r²SCAN predicts that Cu1 Mg2 Pt3 (space group Cmmm, No. 65) has a reflectance (450 nm) of 55 %, a reflectance (550 nm) of 57 %, a reflectance (633 nm) of 58 % and a reflectance (650 nm) of 59 %.

r²SCAN gives CaSc3Se4 (space group Cmmm) a reflectance (450 nm) of 11 %, a reflectance (550 nm) of 6 %, a reflectance (633 nm) of 39 % and a reflectance (650 nm) of 44 %.

r²SCAN gives Ir7Al (space group Fm-3m) a reflectance (450 nm) of 71 %, a reflectance (550 nm) of 70 %, a reflectance (633 nm) of 71 % and a reflectance (650 nm) of 71 %.

r²SCAN gives BaV2P2 (space group I4/mmm) a reflectance (450 nm) of 37 %, a reflectance (550 nm) of 34 %, a reflectance (633 nm) of 40 % and a reflectance (650 nm) of 41 %.

r²SCAN gives Au1 Zn3 Zr1 (space group P21/m, No. 11) a reflectance (450 nm) of 50 %, a reflectance (550 nm) of 47 %, a reflectance (633 nm) of 53 % and a reflectance (650 nm) of 55 %.

r²SCAN gives C2 Re1 Sm2 (space group Pnma, No. 62) a reflectance (450 nm) of 40 %, a reflectance (550 nm) of 43 %, a reflectance (633 nm) of 43 % and a reflectance (650 nm) of 43 %.

r²SCAN gives B4 Nb1 Ti1 (space group P6/mmm, No. 191) a reflectance (450 nm) of 48 %, a reflectance (550 nm) of 48 %, a reflectance (633 nm) of 58 % and a reflectance (650 nm) of 59 %.

r²SCAN gives Al1 La1 Si1 (space group I-4m2, No. 119) a reflectance (450 nm) of 45 %, a reflectance (550 nm) of 48 %, a reflectance (633 nm) of 50 % and a reflectance (650 nm) of 52 %.

r²SCAN gives Ga1 Pt12 Zn3 (space group P4/mmm, No. 123) a reflectance (450 nm) of 62 %, a reflectance (550 nm) of 67 %, a reflectance (633 nm) of 59 % and a reflectance (650 nm) of 58 %.

r²SCAN+rVV10 predicts that BaRh2Bi2 (space group P21/m) has a reflectance (450 nm) of 36 %, a reflectance (550 nm) of 49 %, a reflectance (633 nm) of 54 % and a reflectance (650 nm) of 55 %.

r²SCAN gives Ti5Si (space group P-62m) a reflectance (450 nm) of 57 %, a reflectance (550 nm) of 58 %, a reflectance (633 nm) of 57 % and a reflectance (650 nm) of 58 %.

r²SCAN predicts that La1 Ni1 P2 (space group I-4m2, No. 119) has a reflectance (450 nm) of 41 %, a reflectance (550 nm) of 36 %, a reflectance (633 nm) of 38 % and a reflectance (650 nm) of 37 %.